Simulation summary

crystal  symmetry  method  result
TiHf$_2$CN$_2$  Imm2  r2SCAN  unit cell volume 134.5 Å³; number of formula units Z 2
NiTeO$_3$·H$_2$O  Pmn2$_1$  r2SCAN+U  unit cell volume (Z = 2) 204.2 Å³
Os$_3$C$_4$O$_4$Br$_8$  P1  r2SCAN+rVV10  unit cell volume (Z = 1) 450.1 Å³
Pb$_3$GeO$_8$  R-3  PET-OMat-S (machine-learned potential)  unit cell volume (hexagonal axes, 36 atoms) 442.9 Å³
AuCoS$_2$ (gold cobalt sulfide)  R-3m  PBEsol  unit cell volume (hexagonal axes) 196.8 Å³; number of formula units Z 3
intermetallic Hf$_2$MnCo  I4/mmm  SevenNet-l3i5 (machine-learned potential)  unit cell volume 124.9 Å³; number of atoms in the cell 8
hexagonal diamond Si  -  EDIP (force field)  unit cell volume (4 atoms) 80.07 Å³; volume per atom 20.02 Å³
TaV5C4  P4/m  HSE06  unit cell volume (Z = 1) 96.08 Å³